Computed values

Calculations on RuNbO4 in C2/m (double counting: following, bands: pbesol, kelvin: 600) with PBEsol+DMFT at 600 K, paramagnetic yield a gap in the paramagnetic DMFT spectral function of 0.0 eV, a mass enhancement m*/m from DFT+DMFT of 2.32, a DMFT electronic specific heat coefficient per formula unit of 26.8 mJ/(mol K²), a local magnetic moment at long times in dynamical mean-field theory of 0.68 μ_B and an instantaneous local moment from dynamical mean-field theory of 1.398 μ_B.
With PBEsol+DMFT at 600 K with a fixed double counting, paramagnetic, we obtain for TiCrGe in Pnma (double counting: fixed, bands: pbesol, kelvin: 600) a gap in the paramagnetic DMFT spectral function of 0.0 eV, a mass enhancement m*/m from DFT+DMFT of 1.60, a DMFT electronic specific heat coefficient per formula unit of 9.7 mJ/(mol K²), a largest screened local moment along one axis from paramagnetic DMFT of 0.90 μ_B and a maximum DMFT instantaneous local moment √⟨m_z²⟩ of 2.26 μ_B.
Calculations on Co10SnB3 in Fm-3m with PBEsol+DMFT at 600 K with a fixed double counting, paramagnetic yield a gap in the paramagnetic DMFT spectral function of 0.0 eV, a mass enhancement m*/m from DFT+DMFT of 1.97, a DMFT electronic specific heat coefficient per formula unit of 163.3 mJ/(mol K²), a maximum DMFT instantaneous local moment √⟨m_z²⟩ of 1.56 μ_B and a largest screened local moment along one axis from paramagnetic DMFT of 0.65 μ_B.
Calculations on Ni₂Pd₄Cu₃ in I4/mmm, No. 139 (double counting: fixed, bands: pbesol, kelvin: 600) with PBEsol+DMFT at 600 K with a fixed double counting, paramagnetic yield a gap in the paramagnetic DMFT spectral function of 0.0 eV, a largest screened local moment along one axis from paramagnetic DMFT of 0.64 μ_B and a maximum DMFT instantaneous local moment √⟨m_z²⟩ of 1.07 μ_B.
With r²SCAN+DMFT at 600 K with a fixed double counting, paramagnetic, we obtain for Ti₅Co₆Ni₂Cu₂In₅ in I4̄m2, No. 119 (double counting: fixed, bands: r2scan, kelvin: 600) a gap in the paramagnetic DMFT spectral function of 0.0 eV, a largest screened local moment along one axis from paramagnetic DMFT of 0.49 μ_B and a maximum DMFT instantaneous local moment √⟨m_z²⟩ of 1.58 μ_B.
With r²SCAN+DMFT at 600 K, paramagnetic, we obtain for Nb₂VN₃ in P6̄m2, No. 187 (double counting: following, bands: r2scan, kelvin: 600) a gap in the paramagnetic DMFT spectral function of 0.0 eV, a largest screened local moment along one axis from paramagnetic DMFT of 0.98 μ_B and a maximum DMFT instantaneous local moment √⟨m_z²⟩ of 1.97 μ_B.
Calculations on RuOs₂O₆ in P4₂/mnm, No. 136 (double counting: following, bands: r2scan, kelvin: 600) with r²SCAN+DMFT at 600 K, paramagnetic yield a gap in the paramagnetic DMFT spectral function of 0.0 eV and a mass enhancement m*/m from DFT+DMFT of 1.04.
With r²SCAN+DMFT at 600 K with a fixed double counting, paramagnetic, we obtain for Ti2NbMn4Al in P4/mmm (double counting: fixed, bands: r2scan, kelvin: 600) a gap in the paramagnetic DMFT spectral function of 0.0 eV, a largest screened local moment along one axis from paramagnetic DMFT of 0.71 μ_B and a maximum DMFT instantaneous local moment √⟨m_z²⟩ of 2.00 μ_B.
With r²SCAN+DMFT at 600 K with a fixed double counting, paramagnetic, we obtain for Sc₄FeRh₃ in Im3̄m, No. 229 (double counting: fixed, bands: r2scan, kelvin: 600) a gap in the paramagnetic DMFT spectral function of 0.0 eV, a mass enhancement m*/m from DFT+DMFT of 1.12, a DMFT electronic specific heat coefficient per formula unit of 7.0 mJ/(mol K²), a largest screened local moment along one axis from paramagnetic DMFT of 0.20 μ_B and a maximum DMFT instantaneous local moment √⟨m_z²⟩ of 1.59 μ_B.
With PBEsol+DMFT at 600 K with a fixed double counting, paramagnetic, we obtain for Ru₃Al₂Si₄ in Cmcm, No. 63 a gap in the paramagnetic DMFT spectral function of 0.0 eV, a mass enhancement m*/m from DFT+DMFT of 1.07, a DMFT electronic specific heat coefficient per formula unit of 5.3 mJ/(mol K²), an instantaneous local moment from dynamical mean-field theory of 1.413 μ_B and a local magnetic moment at long times in dynamical mean-field theory of 0.00 μ_B.
Calculations on CoOs₃ in P6̄m2, No. 187 with PBEsol+DMFT at 600 K with a fixed double counting, paramagnetic yield a gap in the paramagnetic DMFT spectral function of 0.0 eV, a mass enhancement m*/m from DFT+DMFT of 1.58, a DMFT electronic specific heat coefficient per formula unit of 20.5 mJ/(mol K²), a maximum DMFT instantaneous local moment √⟨m_z²⟩ of 1.61 μ_B and a largest screened local moment along one axis from paramagnetic DMFT of 0.59 μ_B.
With PBEsol+DMFT at 600 K with a fixed double counting, paramagnetic, we obtain for CaFeAs2 in P21/m (double counting: fixed, kelvin: 600) a gap in the paramagnetic DMFT spectral function of 0.0 eV, a mass enhancement m*/m from DFT+DMFT of 2.60, a DMFT electronic specific heat coefficient per formula unit of 14.4 mJ/(mol K²), a largest screened local moment along one axis from paramagnetic DMFT of 1.30 μ_B and a maximum DMFT instantaneous local moment √⟨m_z²⟩ of 2.18 μ_B.
Calculations on Ba2CoN in I4/mcm (double counting: fixed, bands: r2scan, kelvin: 600) with r²SCAN+DMFT at 600 K with a fixed double counting, paramagnetic yield a gap in the paramagnetic DMFT spectral function of 0.0 eV, a mass enhancement m*/m from DFT+DMFT of 1.24, a DMFT electronic specific heat coefficient per formula unit of 10.1 mJ/(mol K²), a largest screened local moment along one axis from paramagnetic DMFT of 0.28 μ_B and a maximum DMFT instantaneous local moment √⟨m_z²⟩ of 1.47 μ_B.
Calculations on Mn2SbAs in P-6m2 (double counting: following, bands: r2scan, kelvin: 600) with r²SCAN+DMFT at 600 K, paramagnetic yield a gap in the paramagnetic DMFT spectral function of 0.0 eV, a largest screened local moment along one axis from paramagnetic DMFT of 3.92 μ_B and a maximum DMFT instantaneous local moment √⟨m_z²⟩ of 4.06 μ_B.
Calculations on V₄AlC₃ MAX phase with r²SCAN+DMFT at 600 K with a fixed double counting, paramagnetic yield a gap in the paramagnetic DMFT spectral function of 0.0 eV, a mass enhancement m*/m from DFT+DMFT of 1.19, a DMFT electronic specific heat coefficient per formula unit of 8.2 mJ/(mol K²), a maximum DMFT instantaneous local moment √⟨m_z²⟩ of 1.75 μ_B and a largest screened local moment along one axis from paramagnetic DMFT of 0.09 μ_B.
With r²SCAN+DMFT at 600 K with a fixed double counting, paramagnetic, we obtain for Mo₃Fe in Pm3̄n, No. 223 (double counting: fixed, bands: r2scan, kelvin: 600) a gap in the paramagnetic DMFT spectral function of 0.0 eV, a largest screened local moment along one axis from paramagnetic DMFT of 1.07 μ_B and a maximum DMFT instantaneous local moment √⟨m_z²⟩ of 2.07 μ_B.